DFT results

YZn3GaBi4 (P-3); r2SCAN+rVV10; average volume per atom 25.8 Å3/atom
Sc6RhCu2 (Immm); r2SCAN meta-GGA; minimum Cu–Cu interatomic distance 2.25 Å; shortest Sc–Cu distance 2.63 Å; shortest Sc–Rh distance 2.70 Å
DySe (Fm-3m); r2SCAN meta-GGA; DOS at the Fermi level 0.47 per eV per atom
CeAgGe (P63mc), (11-20) surface, film thickness 6.7 Å; DFT (PBEsol); calculated E_g 0.00 eV
KNaNdNbO5 (P4/nmm), (101) surface, outermost layer half a plane of Na, subsurface half a plane of Na and 2 O, from the bulk band edges; r2SCAN meta-GGA (remark: 4f levels left out); surface electron affinity (EA) 0.61 eV
SnZnTe2 (P3m1); r2SCAN+D3(BJ); average volume per atom 33.0 Å3/atom
β-(Al0.375Ga0.625)2O3/β-(Al0.625Ga0.375)2O3 heterojunction grown on β-Ga2O3(010); a dielectric-dependent hybrid + SOC; ΔE_c (β-(Al0.625Ga0.375)2O3 relative to β-(Al0.375Ga0.625)2O3) 0.517 eV; calculated band gap E_g of β-(Al0.375Ga0.625)2O3 5.781 eV; calculated band gap E_g of β-(Al0.625Ga0.375)2O3 6.367 eV
NbAu2 (I4/mmm); r2SCAN meta-GGA; shortest Nb–Au distance 2.87 Å
Rb4RhSbCl12 (P4/mmm); r2SCAN+rVV10; ab-plane effective electron mass 0.94 mₑ; m_e*[001] 1.6 mₑ
Hf2GaSi (P21/m); r2SCAN meta-GGA; DOS at E_F with SOC 0.39 per eV per atom
BaPdAu2 (R-3m); HSE06 hybrid DFT; frequency of the lowest Γ-point optical mode (negative values denote imaginary frequencies) 47.46 cm-1
SrPd (P63/mmc); r2SCAN meta-GGA; absorption cross section per unit volume of a small sphere in water from 400 to 700 nm 26 μm²/μm³; absorption cross section per unit volume of a small sphere in water from 700 to 1350 nm 9.6 μm²/μm³
CoSb2O3Cl2 (P-1); r2SCAN+U+rVV10; mean Co spin moment together with the spin it induces in its surroundings 3 Bohr magnetons
CSiGe2 (Pmm2); DFT-LDA; calculated E_g 0.00 eV
KCaBe2(BO3)2F (P-31c), at T = 300 K; r2SCAN meta-GGA; frequency at which the normalised accumulated lattice thermal conductivity for 100 nm crystallites reaches 50% 116 cm-1; frequency at which the normalised accumulated lattice thermal conductivity for 100 nm crystallites reaches 90% 551 cm-1
Mg3MnRh4 (Pmmm); r2SCAN meta-GGA; average volume per atom 14.5 Å3/atom
C16H12CdCl2N4O2 (C2/c); r2SCAN+rVV10; effective mass of electrons 6.70 mₑ
BaSr3Mg2P4 (Cm); r2SCAN meta-GGA; static k value 14.5
C14H14N2Na2O5 (Pc); HSE06 hybrid DFT; calculated E_g 3.68 eV
Sr-åkermanite (distrontium magnesium disilicate), (100) surface, outermost layer O, subsurface Sr; r2SCAN meta-GGA; energy of filled surface states above the top of the valence band 1.21 eV; depth of empty surface states below the conduction band minimum 0.25 eV; direction-averaged surface stress (tensile positive) 0.6 N/m
orthorhombic divanadium pentoxide (Pmmn), -1.5% (100) biaxial strain; MACE-MPA-0+D3(BJ) (machine-learned potential); strain energy per atom 2.195 meV/atom; average of the two in-plane principal stresses (tension taken as positive) -1.878 GPa
ScPtAuIn (F-43m); r2SCAN meta-GGA; imaginary part of the interband dielectric function at 0.5 eV 87; imaginary part of the interband dielectric function at 0.75 eV 52; imaginary part of the interband dielectric function at 1 eV 37; imaginary part of the interband dielectric function at 1.25 eV 19; imaginary part of the interband dielectric function at 1.5 eV 9.7; imaginary part of the interband dielectric function at 2 eV 5.7
C13H10N4O4 (P-1); r2SCAN+rVV10; per-atom electron population of the occupied C(2p) states 2.7; occupied C 2p band centre relative to the VBM -5.03 eV; per-atom electron population of the occupied H(1s) states 0.7; occupied H 1s band centre relative to the VBM -6.21 eV; per-atom electron population of the occupied O(2p) states 4.4; occupied O 2p band centre relative to the VBM -3.57 eV
BaCrSe2F (P21/m); r2SCAN + SOC; m_orb(Cr) for M ∥ b -0.007 Bohr magnetons
AgCu2PSe4 (I-42m); r2SCAN meta-GGA; energy above hull (E_hull) 0.0 meV/atom; cohesive energy (E_coh) 3.21 eV per atom; density 5.55 g/cm3
Sn2CdBr6 (P-31m), keeping the Pb2CdBr6 lattice; HSE06 hybrid DFT; calculated lowest direct band-gap energy E_dir 2.982 eV
Y2CN2O2 (P63/mmc), uniaxial strain ε = +0.75% along [0001]; DFT (PBEsol); average volume per atom 13.7 Å3/atom
C6H5IN2 (P-1); rVV10; average volume per atom 13.2 Å3/atom
BaCrF6 (C2/m); r2SCAN+U; energy above hull (E_hull) 0.0 meV/atom; density 4.53 g/cm3
K3AmF8 (I4/mmm); r2SCAN meta-GGA; total magnetic moment per atom 0.33 μB/atom
Cu2MoS4 (P-42m); r2SCAN meta-GGA (remark: signs depend on the cell's orientation); nonlinear optical coefficient d14 11.1 pm/V
Mo2Si (I4/mcm); optPBE-vdW; frequency of the lowest Γ-point optical mode (negative values denote imaginary frequencies) 131.7 cm-1